Computed values

- CdIn4As4Se (R3m), interstitial S: the study of a defect (r2SCAN+rVV10, against HSE06's band edges) defect formation energy E$_f$ (E$_F$ at midgap, most favorable chemical potentials) 1.93 eV, formation energy of the interstitial with the Fermi level at midgap, referenced to the pure element 1.04 eV